Calculated properties

At the r²SCAN level, an interstitial fluorine atom in Zr5YN4 in C2/m, monoclinic shows a binding energy (BE) of one additional F atom of 3.85 eV, a ΔV on adding one F atom of 1.5 Å3 and a ΔM_tot of the cell on adding one F atom of 0.00 μ_B.